Computed values

At the r2SCAN+rVV10 level, C6H14CuO8 in P2_1/c shows a calculated E_gap of 1.39 eV.
At the DFT (r2SCAN) level, YCu2InO4 in P-3m1 shows an average phonon frequency of the Y atoms of 193 cm^-1, an average phonon frequency of the Cu atoms of 160 cm^-1, an average phonon frequency of the In atoms of 160 cm^-1 and an average phonon frequency of the O atoms of 442 cm^-1.
According to r2SCAN shifted to the HSE06 gap+SOC, Cs6UO6 in R-3 has an ordinary-ray index of refraction at a wavelength of 589 nm of 1.91 and a refractive index along the c axis at 589 nm of 1.89.
At the DFT (r2SCAN) level, AuAs2Te in P2/m shows a ρλ figure of merit along the worst transport axis of 17.1 ×10⁻¹⁶ Ω m².
According to r2SCAN+D4, the (010) surface of BaCu2Al in Pmmn (13.9 Å film) (remark: doubtful) has an electronic DOS in a window of about ±0.2 eV centered on the Fermi energy of 0.550 states/eV per atom.
At the PBEsol+SOC level, Ta5As4 in I4/m shows a temperature coefficient of resistivity at 300 K of 0.36 % per K, a ρ(77 K) of 8.1 μΩ-cm, a resistivity of a 8 nm nanowire along the most favorable of the three axes at 300 K of 57 μΩ-cm, a current-weighted MFP at 300 K of 6.0 nm, a transport relaxation time τtr (Drude model, 300 K) of 14 fs and an electronic part of the thermal conductivity at 300 K derived from the electrical resistivity via the W–F law of 14 W m-1 K-1.
According to hybrid DFT (HSE06), LiTi2O4 in P2/m has a calculated E_gap of 0.00 eV.
According to DFT (r2SCAN), SmPdHg in P-62m has a minimum Pd–Hg interatomic distance of 2.82 Å and a minimum Sm–Pd interatomic distance of 3.05 Å.
At the PBEsol+SOC level, YHg3 in P6_3/mmc shows a SC gap of 0.19 meV, a relative spread of SC gap values of 16 %, a London penetration depth λL of 52 nm, a coherence length in the superconducting state of 430 nm, an electronic heat capacity coefficient renormalised by electron-phonon coupling of 7.7 mJ/(K² mol of formula units) and a D(EF) including both spins of 0.50 per eV per atom.
At the DFT (r2SCAN) level, Sr2MgSbO6 in Fm-3m shows an unscreened Drude plasma energy of 1.93 eV, an energy of the lowest plasmon mode of 1.25 eV, a width Δ(ħω) of the transparency band above the plasmon of 0.00 eV, a solar absorptance of an opaque sample of 80 %, a luminous transmittance T_lum for a 10 nm thin film of 99 % and an average interband ε₂ between 800 and 2500 nm of 2.9.
According to PET-OMAD-S (machine-learned potential), Al5P2As2Sb in Imm2 has a volume of 23.0 Å3/atom.
According to DFT (r2SCAN), EuPaO4 in R-3m has a volume of 13.3 Å3/atom.
At the DFT (r2SCAN) level, NaFe4N4(001) in P1 (remark: may be polar) shows a specific surface energy of 0.99 J/m².
According to DFT (r2SCAN), Ni3GaB in P6_3/mmc (remark: metallic, and in good metals electrons carry most of the heat) has a K/G of 2.91, a P-wave velocity VP of 6.00 km s⁻¹, a transverse sound velocity of 2.91 km s⁻¹, an average elastic wave velocity vm of 3.27 km s⁻¹, a Debye temperature of 447 K and a minimum lattice contribution to the thermal conductivity of 1.4 W m-1 K-1.
At the DFT (PBEsol) level, Pt3Au2 in R-3m (strained +4.5% in shear between [11-20] and [0001]) shows a lowest ω_opt(Γ) (< 0 if imaginary) of 26.86 cm^-1.
At the DFT (r2SCAN) level, LiLa3GeS7 in P6_3 shows a modulus of elasticity in shear of 33.6 GPa, a modulus of elasticity in tension of 85.8 GPa, a Poisson ratio (ν) of 0.28, a crystallographic density Dx of 4.37 g/cc, a bulk modulus of 63.8 GPa and a universal anisotropy factor AU of 0.14. Measurements on it find a density of 4.442 g/cm³ (hexagonal, X-ray density).